DFT results

r2SCAN+rVV10 predicts that Li2TeCl6 [P-31m] has a volume of the unit cell of 198.1 Å³ and a number of atoms in the cell of 9. DFT (r2SCAN) gives AlAuHf2 [I4/mmm] a volume of the unit cell (8 atoms) of 149.0 Å³. DFT (PBE) predicts that NiMo2TiGe8 [Pm] has a volume of the unit cell (Z = 1) of 195.3 Å³. DFT (r2SCAN) gives Al3B2O6F3 [R32] a volume of the unit cell (hexagonal axes, 42 atoms) of 358.7 Å³ and a volume per atom of 8.540 Å³. PET-OMat-S (machine-learned potential) predicts that Nb4B2SnS [P-6m2] has a volume of the unit cell (Z = 1) of 124.3 Å³. DFT (r2SCAN) gives ZnIn2S4 [I-4] a volume of the unit cell (Z = 2) of 338.3 Å³. DFT (r2SCAN) gives Pt2HfGe2 [I4/mmm] a volume of the unit cell (10 atoms) of 173.3 Å³ and a volume per atom of 17.33 Å³. HSE06+D3(BJ) gives AlGaSnI6 [R3] a volume of the unit cell (hexagonal axes) of 1035 Å³, a number of formula units Z of 3 and a volume per atom of 38.33 Å³. DFT (LDA) predicts that GaAl3N4 [P3m1] has a volume of the unit cell of 83.80 Å³ and a number of formula units Z of 1. DFT (PBEsol) predicts that Au2PbBaAs2 [P-3m1] has a volume of the unit cell of 148.5 Å³ and a number of formula units Z of 1. DFT (r2SCAN) predicts that Zn2CdS2Se [Imm2] has a volume of the unit cell of 267.9 Å³ and a number of atoms in the cell of 12. DFT (r2SCAN) predicts that WTaAgO6 [R3] has a volume of the unit cell (hexagonal axes) of 348.0 Å³ and a number of formula units Z of 3. DFT (PBEsol) gives zinc orthosilicate phase II a volume of the unit cell of 318.5 Å³ and a number of atoms in the cell of 28. r2SCAN+D3(BJ) predicts that As4O2S2TeSe [Cm] has a volume of the unit cell of 418.6 Å³ and a number of atoms in the cell of 20. rVV10 gives NbPtS3Se [P3m1] a volume of the unit cell (6 atoms) of 123.3 Å³. DFT (r2SCAN) gives BaCdBiF [P4/nmm] a volume of the unit cell (8 atoms) of 215.7 Å³. DFT (LDA) predicts that AlIn2P2Sb [I-4m2] has a volume of the unit cell (12 atoms) of 307.8 Å³. DFT (r2SCAN) predicts that RhAgCs2H6 [P-3m1] has a volume of the unit cell of 180.5 Å³ and a number of atoms in the cell of 10. B3LYP gives chalcopyrite copper thiogallate a volume of the unit cell of 317.4 Å³ and a number of formula units Z of 4. DFT (PBEsol) gives cubic lead(II) zirconate [Pm-3m] a volume of the unit cell of 70.97 Å³ and a number of atoms in the cell of 5. DFT (r2SCAN) predicts that TiGaAl [I41/amd] has a volume of the unit cell of 373.7 Å³ and a number of atoms in the cell of 24. r2SCAN+U+rVV10 gives C12H24Ba2Cl2N4NiO18 [P-1] a volume of the unit cell (63 atoms) of 664.0 Å³. r2SCAN+D3(BJ) gives Y2MgO4 [Cmcm] a volume of the unit cell (28 atoms) of 364.9 Å³ and a volume per atom of 13.03 Å³. N12 gives IrAlLi2O4 [P2/m] a volume of the unit cell of 70.23 Å³ and a number of atoms in the cell of 8. DFT (r2SCAN) gives Ga4Ca [I4/mmm] a volume of the unit cell (Z = 2) of 198.4 Å³. DFT (LDA) predicts that Cd2MgTe3 [I-4m2] has a volume of the unit cell (Z = 2) of 397.0 Å³. DFT (r2SCAN) predicts that HgPtCs2Br6 [I4/mmm] has a volume of the unit cell of 705.2 Å³ and a number of formula units Z of 2. PBEsol+D3(BJ) predicts that wurtzite zinc monosulfide [P63mc] has a volume of the unit cell (4 atoms) of 74.73 Å³. SevenNet-l3i5 (machine-learned potential) gives In2CO [P3m1] a volume of the unit cell of 67.28 Å³, a number of atoms in the cell of 4 and a volume per atom of 16.82 Å³. DFT (LDA) predicts that PtNa2 [Fm-3m] has a volume of the unit cell of 285.1 Å³ and a number of atoms in the cell of 12. vdW-DF-C09 predicts that ZnMg5Se2Te4 [P3m1] has a volume of the unit cell of 362.3 Å³ and a number of atoms in the cell of 12. DFT (r2SCAN) gives NbHfSr2O6 [Fm-3m] a volume of the unit cell of 542.0 Å³, a number of atoms in the cell of 40 and a volume per atom of 13.55 Å³.